When a Cl_O center in orthorhombic Li₄GeO₄ in Cmcm (site 8f at 0 0.2 0.51, in the growth that favours it most) is calculated with r²SCAN with HSE06 band edges, the energy of formation for net charge -1 with the electron chemical potential at the VBM is 7.67 eV. We ran r2SCAN meta-GGA on K4Mg2SnGe in Amm2 and found that its a-axis electron effective mass is 0.13 m0, its electron m* (∥ b) is 0.18 m0 and its electron mass parallel to the c-axis is 0.36 m0. When tetragonal Zn₄MgSr₂Ge₃ in P4̄m2 is calculated with r2SCAN meta-GGA, the EFG Vzz (Sr) is -3.11 ×10²¹ V/m², the quadrupole asymmetry parameter for strontium is 0.86, the abs(CQ) for Sr is 22.9 MHz, the highest nuclear quadrupole resonance frequency of strontium is 3.58 MHz, the EFG Vzz (Mg) is -1.84 ×10²¹ V/m² and the quadrupole asymmetry parameter for magnesium is 0.00. We ran r2SCAN meta-GGA on monoclinic Pt₂Ni₅ in C2/m and found that its elastic constant C46 is 0.1 GPa. We ran SCAN on layered perovskite RuSr₂O₄ in I4/mmm and found that its formation energy from the elements is -2.38 eV/atom. When tetragonal Zn₃Hf in P4/mmm is calculated with DFT (PBEsol), the bulk modulus K is 108 GPa. When tetragonal SnZn₂Ru₄Ge in P4/mmm is calculated with r2SCAN meta-GGA, the volume per atom is 14.1 Å3/atom. When orthorhombic SnSi₃C₂Ge₂ in Fmm2 is calculated with DFT (PBEsol), the DOS within ~0.4 eV of EF is 0.260 states/eV per atom. When β1-Ni₃Si is calculated with PBE+D3, the bulk modulus K is 236 GPa. We ran HSE06 + SOC on holes in SrCd2P2 in P-3m1 and found that its 300 K Seebeck coefficient when doped to 1e+18 carriers per cubic centimeter is 456 μV K⁻¹, its 300 K Seebeck coefficient when doped to 1e+19 carriers per cubic centimeter is 272 μV K⁻¹, its 300 K Seebeck coefficient when doped to 1e+20 carriers per cubic centimeter is 126 μV K⁻¹ and its 300 K Seebeck coefficient when doped to 1e+21 carriers per cubic centimeter is 35 μV K⁻¹. We ran r2SCAN meta-GGA on Ruddlesden–Popper Ti₂Nd₂O₅S₂ (at 300 K) and found that its phonon frequency below which 50% of the heat is carried is 79 cm-1 and its phonon frequency below which 90% of the heat is carried is 309 cm-1. We ran DFT (PBEsol) on Sn5GeSi3C3 in Cm (+2% biaxial strain in the (010) plane, other dimensions held) and found that its lowest optical-branch frequency at the BZ center (negative for an imaginary mode) is 70.07 cm-1.